Computed values

## rhombohedral MnBa3O4 in R-3c, No. 167
rigid-ion Morse (force field) results
remark: doubtful: it relaxed to a cell whose proportions differ from the given one's by over 8%
isotropic shear modulus μ (Hill approximation): 28.89 GPa
Hill-averaged Young's modulus: 74.13 GPa
C11: 104.9 GPa
C12: 40.11 GPa
C13: 30.92 GPa
C33: 99.74 GPa

## triclinic Ni5P4O16 (010) in P-1, No. 2
r²SCAN results
electron work function: 7.7 eV

## rhombohedral magnesium zirconate in R3c, No. 161
r2SCAN+rVV10 results
bulk modulus: 163 GPa

## a-HfSiO4 covered by Tc3Zr
r2SCAN with HSE06 band edges results
remark: a learned potential made the glass; doubtful
p-type Schottky barrier height: 4.544 eV

## triclinic Hg2MgAgF8 in P-1, No. 2
HSE06 results
theoretical bandgap energy: 2.9 eV

## orthorhombic Na3Am2B3O9 in Amm2, No. 38
r²SCAN results
Bader volume averaged over Na sites: 8.8 Å³
Bader volume averaged over Am sites: 16.7 Å³
Bader volume averaged over B sites: 1.7 Å³
Bader volume averaged over O sites: 15.3 Å³

## orthorhombic TaLu3O7 in Cmcm, No. 63
r²SCAN results
r²SCAN energy gap without spin-orbit interaction: 3.80 eV

## SbSeO in I4/mmm
r²SCAN results
remark: doubtful: two programs disagree under PBEsol
lowest optical phonon frequency at Γ (imaginary shown as negative): -114.6 1/cm

## Fm-3m NdSe(100) on F-43m SiGe(110)
r2SCAN+rVV10 results
remark: this method failed a lab check: work of separation
work of interfacial separation: 1.59 J/m²

## a-ZnO0.73N0.18/1L-WS2
dielectric-dependent PBE0 results
remark: a learned potential made the glass; this method failed its lab check
theoretical energy gap of the insulator: 2.159 eV

## tetragonal InBa2O3Cl in P4/nmm, No. 129
r²SCAN results
volume: 19 Å³ per atom

## C18H15Cl3O2 in P-1
r2SCAN+rVV10 results
energy above the hull (EAH): 191 meV/atom
cohesive energy: 4.99 eV per atom
calculated density: 1.51 g/cm³